Simulation summary

Q: What does LDA linear response, Monte Carlo give for Co3Fe2Y (P6/mmm) (transition: Curie)?
A: The T_C from linear-response J_ij is 1110 K.

Q: What does DFT-PBEsol give for full-Heusler Pd2ScSn?
A: The B_0 is 142 GPa.

Task: estimate the r2SCAN+D4 result for ClI (Pnma).
Answer: electric field gradient V_zz at the Cl site 33.03 10²¹ V/m², Cl quadrupolar asymmetry parameter η_Q 0.11, chlorine-35 nuclear quadrupole resonance (NQR) frequency 32.68 MHz and ³⁵Cl NQCC 65.24 MHz

Task: estimate the DFT (LDA) result for O9Pb3Ti2Zr (Pmm2) (+1.5% biaxial strain in the (100) plane) (remark: doubtful).
Answer: m_e* 1.06 m_e

Q: What does r2SCAN+rVV10 give for Ag2STe3 (P-3m1)?
A: The enthalpy of formation is 0.00 eV atom⁻¹.

Q: What does DFT-HSE06 give for SiPH6Br (R3)?
A: The calculated direct band gap is 5.93 eV.

Task: estimate the PW91 result for Si2Sr (P6/mmm).
Answer: density of states within about 0.2 eV of the Fermi energy 0.575 states/eV per atom and average v_F 6.435 10⁵ m/s

Q: What does DFT-r2SCAN give for B4Co2MgNi2 (P42mc)?
A: The ρ_calc is 6.11 g/cm3, the energy relative to competing phases is 111 meV/atom, the cohesive energy is 5.24 eV atom⁻¹ and the electronic density of states at the Fermi level N(E_F) is 0.42 per eV per atom.